First-principles data

YPd$_{4}$CuSn$_{2}$ (R$\bar{3}$m); r2SCAN meta-GGA; worst-axis resistivity scaling figure of merit ρ$_{0}$ × λ: 21.2 ×10⁻¹⁶ Ω m²
Ni$_{2}$IrGa$_{3}$ (P4/mmm); r2SCAN meta-GGA; closest Ni–Ga contact distance: 2.49 Å; closest Ir–Ga contact distance: 2.62 Å
BaAgAuBi2 (P21/m), (001) surface, ending in half a plane of Ag over 2 Bi; r2SCAN+rVV10; work function φ: 4.43 eV
Ba$_{12}$Hf$_{6}$Zr$_{5}$TiO$_{36}$ (Pmmm); GGA-PBEsol; compression modulus: 167 GPa
Cs$_{8}$Ta$_{6}$O$_{19}$ (I4/m); r2SCAN meta-GGA; average vibrational frequency of the cesium atoms: 61 cm^-1; average vibrational frequency of the tantalum atoms: 179 cm^-1; average vibrational frequency of the oxygen atoms: 437 cm^-1
MgGa3 (Pm-3m); GGA-PBEsol (remark: without LO-TO splitting); highest optical phonon frequency at Γ: 230 cm^-1
P-1 HfZrO4(001) [baddeleyite (001)] on Fd-3m C(100); r2SCAN+rVV10; work of separation W$_{sep}$: 2.71 J m⁻²; shortest interatomic distance across the interface: 1.43 Å; interface dipole potential step ΔV: -1.52 eV
ScHf2NbN4 (P2/m); r2SCAN meta-GGA; elastic tensor component C$_{44}$: 198 GPa; elastic tensor component C$_{55}$: 196 GPa; elastic tensor component C$_{66}$: 163 GPa; elastic tensor component C$_{15}$: -47.5 GPa; elastic tensor component C$_{25}$: 44.0 GPa; elastic tensor component C$_{35}$: 1.7 GPa
K3AlAs2 (P-1), Si on Al's site, site 2i at 0.17 0.11 0.51; DD-RSH-CAM (remark: further charges may be stable); transition level (+1/-1) above E$_{v}$: 1.52 eV; transition level (+1/-1) below E$_{c}$: 0.09 eV
CaZrV$_{2}$O$_{8}$ (I$\bar{4}$m2), chromium on the zirconium site; r2SCAN with HSE06 band edges; donor level (+1/0) above E$_{v}$: 0.89 eV; donor level (+1/0) below E$_{c}$: 3.09 eV; acceptor level (0/-1) above E$_{v}$: 1.88 eV; acceptor level (0/-1) below E$_{c}$: 2.10 eV
ordered Sc$_{0.25}$In$_{0.5}$Al$_{0.25}$N (Cmmm), at 1.5 GPa; RS-DDH; computed lowest direct bandgap: 2.047 eV
ScTaRu (Cmcm); r2SCAN meta-GGA; spectral reflectance R(λ) at 450 nm: 53 %; spectral reflectance R(λ) at 550 nm: 58 %; spectral reflectance R(λ) at 633 nm: 58 %; spectral reflectance R(λ) at 650 nm: 56 %
MnHf(AsO$_{4}$)$_{2}$ (I$\bar{4}$m2), temp. 600 K; r2SCAN+U; median free path of the heat carriers: 12 nm; median group speed of heat-conducting phonon modes: 3.1 km s⁻¹; median relaxation time τ of the heat carriers: 3.9 ps
CoPdSi (P4/nmm); AM05; computed band gap: 0.00 eV
Er$_{6}$CoBr$_{10}$ (P$\bar{1}$); r2SCAN+rVV10; elastic tensor component C$_{45}$: 2.6 GPa; elastic tensor component C$_{46}$: -1.4 GPa; elastic tensor component C$_{56}$: -0.4 GPa
Al(111)/zinc blende-type SiC(110); r2SCAN+rVV10 with HSE06 band edges; n-type Schottky barrier height: 0.61 eV [experiment: Al on SiC: Schottky barrier for electrons 1.3 eV (300 K, n-type; average where reported values spread)]
MgZnSiO$_{4}$ (Pnma), (100) face; r2SCAN meta-GGA; surface ionisation energy: 5.40 eV
Ag$_{2}$Ga$_{5}$ (R$\bar{3}$m); r2SCAN meta-GGA; Drude plasma energy ħΩ_p: 8.26 eV; root mean square (RMS) electron velocity on the Fermi surface: 11.7 ×10⁵ m/s; resistivity–mean free path product (ρλ): 8.88 ×10⁻¹⁶ Ω m²; minimum plasma frequency: 6.77 eV; ω$_{p}$,max: 8.91 eV; ρλ along the most favorable axis: 7.72 ×10⁻¹⁶ Ω m²
Na3Ca2EuBiSb2 (Amm2); r2SCAN+rVV10; main component V$_{zz}$ of the EFG tensor at Sb: -2.58 ×10²¹ V/m²; asymmetry parameter of the electric field gradient at Sb: 0.34; Sb quadrupolar coupling constant C$_{Q}$ (absolute value): 33.9 MHz; highest Sb NQR frequency: 9.96 MHz
hexagonal FeInO$_{3}$; HSE06 hybrid DFT; largest site-resolved magnetic moment: 3.88 μ_B; magnetisation μ$_{0M}$: 0.00 T; magnetic energy difference ΔE = E$_{other}$ − E$_{FM}$ (lowest-energy other order): -179 meV per magnetic atom
C$_{15}$H$_{10}$Br$_{2}$ClHgN$_{3}$O (P$\bar{1}$); r2SCAN+rVV10; E$_{hull}$: 269 meV/atom; cohesive energy E$_{c}$: 4.99 eV per atom; volumetric mass density: 2.73 g/cm³; energy of formation including the spin-orbit interaction: -0.103 eV per atom
Hf3TiV8 (Cm); r2SCAN meta-GGA; Drude plasma energy ħΩ_p: 1.67 eV; root mean square (RMS) electron velocity on the Fermi surface: 1.09 ×10⁵ m/s; resistivity–mean free path product (ρλ): 21.2 ×10⁻¹⁶ Ω m²; minimum plasma frequency: 1.50 eV; ω$_{p}$,max: 1.76 eV; ρλ along the most favorable axis: 19.3 ×10⁻¹⁶ Ω m²
Na$_{2}$MoO$_{2}$Se$_{2}$ (C2/c), lattice fixed to that of Na$_{2}$MoO$_{2}$S$_{2}$; HSE06 hybrid DFT (remark: doubtful: it relaxed to a cell whose proportions differ from the given one's by over 8%); lowest zone-center optical phonon frequency (negative if imaginary): 30.17 cm^-1
Ba$_{2}$Bi$_{2}$O$_{2}$Se$_{3}$ (C2/m); HSE06 + SOC; intrinsic carrier concentration at 900 K: 2.1e+16 cm⁻³